Calculated properties

| Compound | Space group | Functional | Result |
|---|---|---|---|
| tetragonal LaC2 | I4/mmm | SevenNet-0 (machine-learned potential) | unit cell volume (Z = 2) 102.7 Å³ |
| AgCd2AlTe4 | I-42m, tetragonal | LDA | cell volume V 490.4 Å³; number of formula units Z 2; volume per atom 30.65 Å³ |
| ThAuSi | P-6m2 | r²SCAN+rVV10 | volume of the unit cell 66.15 Å³; number of formula units Z 1; volume per atom 22.05 Å³ |
| Sc3MgAg2 | P4/mmm, tetragonal | MS0 | unit cell volume (Z = 1) 126.3 Å³ |